{"formula": "Pu2O2S", "sg": "P-3m1", "xc": "PBEsol", "remark": "other calculations of this phase find no net moment", "magnetic moment [μB per formula unit]": 10.0}
{"formula": "calcium nitride fluoride (Ca₂NF)", "sg": "I4₁/amd, tetragonal", "xc": "HSE06", "magnetic moment [μB per formula unit]": 0.00}
{"formula": "RbCuPS4", "sg": "I4/mcm", "xc": "r2SCAN+rVV10", "magnetic moment [μB per formula unit]": 0.00}
{"formula": "Hf₆BeSb₂", "sg": "P6̄2m, hexagonal", "xc": "r2SCAN+rVV10", "magnetic moment [μB per formula unit]": 0.00}
{"formula": "CoIrSb5As", "sg": "C2/m", "xc": "r2SCAN", "magnetic moment [μB per formula unit]": 0.00}
{"formula": "EuSb₁₁As₁₂Te₃₅I", "sg": "Cm, monoclinic", "xc": "r2SCAN+rVV10", "remark": "the magnetic order is undecided", "magnetic moment [μB per formula unit]": 6.90}
{"formula": "BaCa₂V₆O₁₅", "sg": "P1, triclinic", "xc": "r2SCAN", "magnetic moment [μB per formula unit]": 0.00}
{"formula": "molybdenum disulfide (MoS₂)", "sg": "P6₃/mmc, hexagonal", "xc": "r2SCAN", "magnetic moment [μB per formula unit]": 0.00}